Calculated properties

Crystal  Symmetry  Theory  Remark  Result
BaSbBr  #43  AM05  -  unit-cell volume (Z = 8) 922.4 Å³
Rb9Ni8O17  Imm2  r2SCAN+U  -  cell volume (Z = 2) 1363 Å³
InScAl2N4  #8  PET-OMAD-S (machine-learned potential)  -  volume of the unit cell 201.5 Å³; number of formula units Z 2
ZrTa6W  #200  PBEsol  -  unit cell volume (Z = 1) 145.5 Å³
Hf3Fe3Ga2Ge  #189  r²SCAN  -  conventional cell volume (Z = 1) 142.2 Å³; volume per atom 15.80 Å³
CaMgAu2Sn  #119  SevenNet-0 (machine-learned potential)  -  conventional cell volume 237.3 Å³; number of atoms in the cell 10
Ag2MgS2  P21/c  PET-OMAD-S (machine-learned potential)  -  volume of the conventional unit cell 191.5 Å³; number of formula units Z 2
BiSbO3  #160  PBE  -  unit-cell volume (hexagonal axes) 1136 Å³; number of atoms in the cell 60
bismuthinite (bismuth trisulfide)  -  rev-vdW-DF2  -  volume of the unit cell 499.5 Å³; number of atoms in the cell 20
WC-type tantalum(III) nitride  -  r²SCAN  -  unit cell volume (2 atoms) 21.63 Å³
VTaC2  #187  PBE  -  cell volume V (4 atoms) 40.71 Å³
Cs2TlIrBr6  #164  r²SCAN  -  volume of the conventional unit cell (Z = 1) 406.8 Å³
Ni5Au2  #12  EAM (force field)  -  cell volume V 176.6 Å³; number of formula units Z 2; volume per atom 12.62 Å³
Ra2LaReO6  #225  HSE06  -  unit cell volume (Z = 4) 650.4 Å³; volume per atom 16.26 Å³
MoP (molybdenum monophosphide)  #187  PBEsol  -  cell volume (2 atoms) 28.34 Å³
P2O3 (phosphorus(III) oxide)  #227  r2SCAN+D3(BJ)  -  unit cell volume (80 atoms) 1316 Å³
CrFe7  Fm-3m  r²SCAN  -  cell volume V (32 atoms) 389.1 Å³
Sc2Co3Fe  #194  r²SCAN  doubtful  volume of the conventional unit cell 168.3 Å³; number of formula units Z 2
CaMg2PdSi  I4/mmm  r²SCAN  -  volume of the conventional unit cell 406.4 Å³; number of formula units Z 4
Mo2BC (molybdenum boron carbide)  #63  optB88-vdW  -  unit cell volume (Z = 4) 167.8 Å³
InSeF  #12  r2SCAN+rVV10  -  volume of the conventional unit cell 253.2 Å³; number of atoms in the cell 12
SrBaRhO4  #107  PBE  doubtful  unit cell volume (14 atoms) 209.0 Å³
MoGaB4  #71  PBEsol  -  volume of the unit cell 106.6 Å³; number of formula units Z 2
CuPS3  #136  PBEsol  -  unit cell volume 407.9 Å³; number of formula units Z 4; volume per atom 20.39 Å³
La3Ni  #62  r²SCAN  -  unit cell volume 490.1 Å³; number of atoms in the cell 16
Sr3Bi8ZnO24  P-31m  r2SCAN+rVV10  -  unit cell volume 537.8 Å³; number of formula units Z 1
Zr5Ni3  #123  HSEsol+SOC  -  unit cell volume (8 atoms) 140.3 Å³
Ti3Fe8Al  #156  r²SCAN  -  volume of the unit cell (12 atoms) 157.0 Å³; volume per atom 13.08 Å³
Y2CdSe4  #156  revTPSS  -  volume of the conventional unit cell 236.8 Å³; number of formula units Z 1
Al5PAsSb3  #44  PBEsol  -  volume of the unit cell 518.4 Å³; number of formula units Z 2; volume per atom 25.92 Å³
Ba6Se3TeS2  #12  PBEsol  -  unit-cell volume (24 atoms) 841.7 Å³
NaAgCl2  #156  PET-OMAD-S (machine-learned potential)  -  volume of the conventional unit cell 252.9 Å³; number of atoms in the cell 12; volume per atom 21.08 Å³